We ran r2SCAN on CuNb3O8 (space group P21/c) and found that its Cu RMS displacement per axis at 298 K is 0.112 Å, its Nb RMS displacement per axis at 298 K is 0.069 Å and its O RMS displacement per axis at 298 K is 0.083 Å.

We ran r2SCAN on AgGa(SeO₄)₂ (space group No. 12) and found that its Ag RMS displacement per axis at 298 K is 0.159 Å, its Ga RMS displacement per axis at 298 K is 0.091 Å, its Se RMS displacement per axis at 298 K is 0.088 Å and its O RMS displacement per axis at 298 K is 0.126 Å.

We ran r2SCAN on LaIr₂B₂C (space group No. 139) and found that its La RMS displacement per axis at 298 K is 0.071 Å, its Ir RMS displacement per axis at 298 K is 0.057 Å, its B RMS displacement per axis at 298 K is 0.075 Å and its C RMS displacement per axis at 298 K is 0.074 Å.

When CsRb2Bi (space group Fm-3m) is calculated with r2SCAN+rVV10, the Cs RMS displacement per axis at 298 K is 0.272 Å, the Rb RMS displacement per axis at 298 K is 0.200 Å and the Bi RMS displacement per axis at 298 K is 0.166 Å.

When ThOs₂Si₂ (space group No. 139) is calculated with r2SCAN, the Th RMS displacement per axis at 298 K is 0.070 Å, the Os RMS displacement per axis at 298 K is 0.055 Å and the Si RMS displacement per axis at 298 K is 0.063 Å.

When Ta₉NbO₂₅ (space group No. 82) is calculated with r2SCAN, the Ta RMS displacement per axis at 298 K is 0.062 Å, the Nb RMS displacement per axis at 298 K is 0.076 Å and the O RMS displacement per axis at 298 K is 0.092 Å.

When K₆CdO₄ (space group No. 186) is calculated with r2SCAN, the K RMS displacement per axis at 298 K is 0.136 Å, the Cd RMS displacement per axis at 298 K is 0.101 Å and the O RMS displacement per axis at 298 K is 0.125 Å.

We ran r2SCAN on ZnMn3Cr8S16 (space group R3m) and found that its Zn RMS displacement per axis at 298 K is 0.090 Å, its Mn RMS displacement per axis at 298 K is 0.088 Å, its Cr RMS displacement per axis at 298 K is 0.075 Å and its S RMS displacement per axis at 298 K is 0.080 Å.

We ran r2SCAN on HfBe₅ (space group No. 191) and found that its Hf RMS displacement per axis at 298 K is 0.059 Å and its Be RMS displacement per axis at 298 K is 0.075 Å.

When K₃SbSe₃ (space group No. 198) is calculated with r2SCAN+rVV10, the K RMS displacement per axis at 298 K is 0.163 Å, the Sb RMS displacement per axis at 298 K is 0.145 Å and the Se RMS displacement per axis at 298 K is 0.150 Å.

When Sr2Zn2As3 (space group C2/m) is calculated with r2SCAN, the Sr RMS displacement per axis at 298 K is 0.097 Å, the Zn RMS displacement per axis at 298 K is 0.107 Å and the As RMS displacement per axis at 298 K is 0.090 Å.

When MnIn2F6 (space group P-1) is calculated with r2SCAN+U, the Mn RMS displacement per axis at 298 K is 0.103 Å, the In RMS displacement per axis at 298 K is 0.101 Å and the F RMS displacement per axis at 298 K is 0.122 Å.

When Cu₂MnSiSe₄ (space group No. 31) is calculated with r2SCAN, the Cu RMS displacement per axis at 298 K is 0.134 Å, the Mn RMS displacement per axis at 298 K is 0.124 Å, the Si RMS displacement per axis at 298 K is 0.094 Å and the Se RMS displacement per axis at 298 K is 0.103 Å.

We ran r2SCAN+rVV10 on KHg₂O₂I (space group No. 180) and found that its K RMS displacement per axis at 298 K is 0.180 Å, its Hg RMS displacement per axis at 298 K is 0.152 Å, its O RMS displacement per axis at 298 K is 0.165 Å and its I RMS displacement per axis at 298 K is 0.162 Å.

We ran r2SCAN+U on PdCrSbO₆ (space group No. 102) and found that its Pd RMS displacement per axis at 298 K is 0.046 Å, its Cr RMS displacement per axis at 298 K is 0.053 Å, its Sb RMS displacement per axis at 298 K is 0.049 Å and its O RMS displacement per axis at 298 K is 0.075 Å.

We ran r2SCAN on YWN₃ (space group No. 40) and found that its Y RMS displacement per axis at 298 K is 0.082 Å, its W RMS displacement per axis at 298 K is 0.056 Å and its N RMS displacement per axis at 298 K is 0.085 Å.

We ran r2SCAN on RbLaF₄ (space group No. 62) and found that its Rb RMS displacement per axis at 298 K is 0.120 Å, its La RMS displacement per axis at 298 K is 0.081 Å and its F RMS displacement per axis at 298 K is 0.112 Å.

We ran r2SCAN+rVV10 on Ca2SnI6 (space group P-31m) and found that its Ca RMS displacement per axis at 298 K is 0.156 Å, its Sn RMS displacement per axis at 298 K is 0.158 Å and its I RMS displacement per axis at 298 K is 0.159 Å.

We ran r2SCAN on EuGaSn (space group No. 194) and found that its Eu RMS displacement per axis at 298 K is 0.106 Å, its Ga RMS displacement per axis at 298 K is 0.112 Å and its Sn RMS displacement per axis at 298 K is 0.100 Å.

When Cd₂GeAs₄ (space group No. 62) is calculated with r2SCAN, the Cd RMS displacement per axis at 298 K is 0.131 Å, the Ge RMS displacement per axis at 298 K is 0.101 Å and the As RMS displacement per axis at 298 K is 0.105 Å.

When FeTi₂O₅ (iron dititanate) (space group No. 15) is calculated with r2SCAN+U, the Fe RMS displacement per axis at 298 K is 0.075 Å, the Ti RMS displacement per axis at 298 K is 0.070 Å and the O RMS displacement per axis at 298 K is 0.078 Å.